DFT results

1. CuAu-I ordered In0.5Ga0.5As (space group P-4m2): PET-OMat-S (machine-learned potential) unit cell volume (4 atoms) 106.8 Å³